DFT results

PET-OMAD-S (machine-learned potential) predicts that NbW3 (Fm-3m) has a unit cell volume of 257.5 Å³ and a number of atoms in the cell of 16. PET-OMat-S (machine-learned potential) gives Sc2YN3 (P-3m1) a unit cell volume (Z = 1) of 75.48 Å³.